Simulation summary

| crystal | space group | system | theory | lowest zone-center optical phonon frequency (negative if imaginary) [1/cm] |
|---|---|---|---|---|
| Be$_3$N$_2$ | P6$_3$/mmc | biaxially strained by +1.2% in the (0001) plane | DFT-r2SCAN | 231.9 |
| Ti3Rh2NiGaAl2 | Amm2 | - | DFT-PBEsol | 120.3 |
| In2Al2PAs3 | Cm | - | DFT-PBEsol | 45.23 |
| CrNi$_3$S$_4$ | P$\bar{4}$3m | - | PET-OMat-S (machine-learned potential) | 123.5 |